Ba₂Zn₃Al [Fmmm] by DFT (r2SCAN) -> ε_1 at 633 nm -8.8, absorptive part ε_2 of the complex permittivity for 633 nm light 7.7
Zr₅Si₂Bi₂ [Cmce] by DFT (r2SCAN) -> ε_1 at 633 nm 3.1, absorptive part ε_2 of the complex permittivity for 633 nm light 16
HfTiC₂ [R3̄m] by DFT (r2SCAN) -> ε_1 at 633 nm 4.8, absorptive part ε_2 of the complex permittivity for 633 nm light 16
LaSc₃Co [Pm3̄m] by DFT (r2SCAN) -> ε_1 at 633 nm 4.6, absorptive part ε_2 of the complex permittivity for 633 nm light 22